## As2ScTi3 (I4mm, tetragonal)
r²SCAN+rVV10 results
compression modulus: 128 GPa

## MgPdSn (F-43m, cubic)
DFT (r2SCAN) results
compression modulus: 87 GPa

## Fe3O8SbZn2 (R-3m, rhombohedral)
PET-OMat-S (machine-learned potential) results
compression modulus: 136 GPa

## Co2Ni9Pd (P4/mmm)
DFT (r2SCAN) results
compression modulus: 211 GPa